First-principles data

At the G0W0 from PBEsol level, K2SnNb3O9 (P3m1) (start: PBEsol) shows a G0W0 quasiparticle weight at the Fermi level (PBEsol starting point) of 0.62, a G0W0 band narrowing at the Fermi level (PBEsol starting point) of 4 % and an occupied band width W<sub>occ</sub> (G0W0 starting from PBEsol) of 0.44 eV.